Calculated properties

Co4Ir5Ni (R3m) | r2SCAN (remark: the magnetic order is undecided) | magnetic moment per formula unit: 0.00 μB
AsTa3Te3 (P6_3/m) | r2SCAN+rVV10 | total magnetic moment: 0.00 μB per formula unit
K2NiF4-type barium orthostannate | r2SCAN+rVV10 | net magnetic moment: 0.00 μB per formula unit
ErMg2 (I4_1/amd) | r2SCAN (remark: another spin order may be lower) | magnetic moment: 2.84 μB per formula unit
Mn4PAs3 (Pm) | PBEsol (remark: another spin order may be lower) | magnetic moment: 6.13 μB per formula unit
AcBrS (P2_1/c) | r2SCAN+rVV10 | net magnetic moment: 0.00 μB per formula unit
K2LiFe3Se4 (P2) | r2SCAN | total magnetic moment: 0.00 μB per formula unit
lithium calcium silicate (Li2CaSiO4) (Pc) | PBEsol | total magnetic moment per formula unit: 0.00 μB
BiInS2 (R-3m) | r2SCAN | magnetic moment: 0.00 μB/formula unit
Br2Cr2OSe (Pmm2) | rev-vdW-DF2 (remark: another spin order may be lower) | total spin moment: 6.0 μB per formula unit
CuSe8Zr4 (F-43m) | PBE | net magnetic moment: 0.00 μB/formula unit
C3Mo2W (P6_3/mmc) | r2SCAN | total spin moment per formula unit: 0.00 μB
CsHgFe2Cl8 (C2) | r2SCAN+U+rVV10 | magnetic moment per formula unit: 9.0 μB
CsRbCr2F6 (I422) | r2SCAN+U | magnetic moment: 0.00 μB/formula unit
F12KMn4 (R-3) | r2SCAN+U | total magnetic moment: 17.0 μB/formula unit
zirconium triiodide (ZrI3) (P-62m) | HSE06 | magnetic moment per formula unit: 0.00 μB
Fe4GaTa (F-43m) | r2SCAN | total magnetic moment per formula unit: 7.78 μB
CuF12FePt2 (P-1) | PBEsol (remark: another spin order may be lower) | total spin moment: 5.00 μB/formula unit
CuAlTeS (I212121) | r2SCAN+rVV10 | total magnetic moment: 0.00 μB/formula unit
CoGaLa2 (P2_1/m) | r2SCAN | magnetic moment: 0.00 μB per formula unit
AgK2Sb (Cmcm) | HSEsol | total magnetic moment: 0.00 μB/formula unit
YAgS2 (R3m) | HSE06 | total spin moment per formula unit: 0.00 μB
CoMn3Te4 (P-3m1) | PBEsol (remark: not the ground state) | total spin moment: 10.76 μB/formula unit
AlCs4Cu5F24Na2 (P-1) | r2SCAN+U | net moment: 2.00 μB/formula unit